Formula	Symmetry	Method	Result
RhFeLa$_{2}$Te$_{6}$	P2$_{1}$/m	r²SCAN+rVV10	cell volume 543.6 Å³; number of formula units Z 2; volume per atom 27.18 Å³
W$_{2}$TaBP$_{2}$	Amm2	DFT (PBE)	volume of the unit cell 327.1 Å³; number of atoms in the cell 24
YNa$_{2}$SbTe$_{4}$	P2/m	DFT (r2SCAN)	conventional cell volume 254.8 Å³; number of atoms in the cell 8
ScMg2Sn	P4/mmm	DFT (r2SCAN)	cell volume 86.48 Å³; number of formula units Z 1; volume per atom 21.62 Å³
VO (vanadium monoxide)	Pm-3m	DFT-LDA	cell volume V 56.76 Å³; number of formula units Z 3; volume per atom 9.460 Å³
Ba$_{5}$SSe$_{4}$	Immm	DFT (PBEsol)	unit-cell volume 691.5 Å³; number of formula units Z 2
RuMo$_{2}$Ti$_{2}$	I4/mmm	DFT (r2SCAN)	unit-cell volume (10 atoms) 151.7 Å³
ZnSc$_{2}$S	Cmcm	r²SCAN+rVV10	unit cell volume (16 atoms) 292.6 Å³
NbK$_{3}$O$_{8}$	I-42m	MACE-MPA-0 (machine-learned potential)	unit cell volume 391.1 Å³; number of atoms in the cell 24; volume per atom 16.30 Å³
WSi	Pm-3m	DFT (PBE)	unit-cell volume (Z = 1) 28.44 Å³
Hf3V7MnAl	P3m1	DFT (r2SCAN)	conventional cell volume 195.0 Å³; number of atoms in the cell 12
VNaCsSe$_{3}$	Cmcm	r²SCAN+rVV10	volume of the conventional unit cell 696.2 Å³; number of atoms in the cell 24
Al$_{4}$Cu$_{2}$NbTi	P-4m2	DFT (PBEsol)	unit-cell volume 118.1 Å³; number of atoms in the cell 8
MgBaAsF	P4/nmm	PET-OMAD-S+D3(BJ) (machine-learned potential)	unit-cell volume (8 atoms) 174.0 Å³
InAg$_{3}$	I4/mmm	DFT (PBEsol)	volume of the unit cell 141.8 Å³; number of formula units Z 2
FeCaTlBr$_{5}$	C2/c	r²SCAN+U+rVV10	unit cell volume 1062 Å³; number of formula units Z 4